Calculated properties

formula	space group	method	result
ordered Hg₀.₅Zn₀.₅Se₀.₅Te₀.₅	Cc	Stillinger-Weber (force field)	cell volume (16 atoms) 448.6 Å³
TaSiCl₈	Pm	r2SCAN+rVV10	cell volume (Z = 2) 523.0 Å³
δ-Sb₂Te	-	r2SCAN+D4	cell volume 288.1 Å³; number of formula units Z 3; volume per atom 32.01 Å³
LiZnSb	F4̄3m	r2SCAN+rVV10	cell volume 240.8 Å³; number of atoms in the cell 12
NiCu₂	Cmmm	DFT-r2SCAN	cell volume (12 atoms) 132.8 Å³
Hf3PbC2	P63/mmc	DFT-PBEsol	cell volume 188.7 Å³; number of atoms in the cell 12; volume per atom 15.72 Å³
BaNiInO₄	P2₁	r2SCAN+U	cell volume (14 atoms) 242.9 Å³
CaCo₂Pb₂	I4/mmm	DFT-PBEsol	cell volume (10 atoms) 206.8 Å³
Mg3CdS4	P-43m	DFT-r2SCAN	cell volume 186.0 Å³; number of formula units Z 1
Pt₂NiGe₄	R3̄m	DFT-r2SCAN	cell volume (hexagonal axes) 348.4 Å³; number of formula units Z 3
Sc₂AsTe	R3m	SevenNet-0 (machine-learned potential)	cell volume (hexagonal axes) 279.5 Å³; number of atoms in the cell 12
Ge₂TeSe	Pmc2₁	rev-vdW-DF2	cell volume 213.4 Å³; number of formula units Z 2
HfCu2	I4/mmm	DFT-PBEsol	cell volume 87.42 Å³; number of atoms in the cell 6
Ti5NbCN5	P3m1	r2SCAN+D3(BJ)-ATM	cell volume 116.8 Å³; number of formula units Z 1; volume per atom 9.731 Å³
Si₅C₂N₄	P6₃cm	DFT-HSE06	cell volume (22 atoms) 234.5 Å³
Ga₄N₃P	P6̄m2	PBE+D3(BJ)	cell volume 119.7 Å³; number of formula units Z 1
LiIrGe2O6	R3	HISS	cell volume (hexagonal axes) 280.7 Å³; number of atoms in the cell 30
La₂Ru₃IrGe₄	P4̄m2	DFT-r2SCAN	cell volume (10 atoms) 188.0 Å³
MnB	Cmcm	DFT-r2SCAN	cell volume (Z = 4) 66.73 Å³
NiAl₂	C2/m	DFT-PBEsol	cell volume 158.3 Å³; number of atoms in the cell 12
NbMnNi₂Sb₂	P4̄m2	DFT-r2SCAN	cell volume 106.0 Å³; number of formula units Z 1; volume per atom 17.66 Å³
NaCa₄(BO₃)₃	Ama2	DFT-r2SCAN	cell volume 784.7 Å³; number of atoms in the cell 68; volume per atom 11.54 Å³
Nb₃Pd₈In₇	P4/mmm	DFT-r2SCAN	cell volume (Z = 1) 313.9 Å³
InAuB₂C₂	P3̄m1	rVV10	cell volume (6 atoms) 76.64 Å³; volume per atom 12.77 Å³
NaAl₆Ge	Cmcm	r2SCAN+rVV10	cell volume (Z = 4) 565.1 Å³
InSe	C2/m	r2SCAN+rVV10	cell volume (24 atoms) 699.8 Å³; volume per atom 29.16 Å³
ordered GeS₀.₂Se₀.₄Te₀.₄	Cm	DFT-PBEsol	cell volume (20 atoms) 459.3 Å³
NiAs-type NbS	P6₃/mmc	rSCAN	cell volume (Z = 2) 61.95 Å³
LiSiB	P63mc	DFT-r2SCAN	cell volume 62.04 Å³; number of formula units Z 2; volume per atom 10.34 Å³
InAl₂Se₃	C2/m	HSE06+D3(BJ)	cell volume (Z = 4) 606.1 Å³
Ba₄N₂Se	P2/m	DFT-r2SCAN	cell volume 224.3 Å³; number of atoms in the cell 7
CaGeTe₂	P1	optB88-vdW	cell volume 126.1 Å³; number of atoms in the cell 4